r²SCAN + spin-orbit coupling gives electrons in SnGe2F8 (space group C2/m) a Seebeck coefficient at 300 K (doping 1e+18 per cm³) of -645 μV/K, a Seebeck coefficient at 300 K (doping 1e+19 per cm³) of -447 μV/K, a Seebeck coefficient at 300 K (doping 1e+20 per cm³) of -249 μV/K and a Seebeck coefficient at 300 K (doping 1e+21 per cm³) of -69 μV/K.
HSE06 + spin-orbit coupling predicts that hole transport in thallium metaphosphate (space group #14) has a Seebeck coefficient at 300 K (doping 1e+18 per cm³) of 753 μV/K, a Seebeck coefficient at 300 K (doping 1e+19 per cm³) of 554 μV/K, a Seebeck coefficient at 300 K (doping 1e+20 per cm³) of 357 μV/K and a Seebeck coefficient at 300 K (doping 1e+21 per cm³) of 165 μV/K.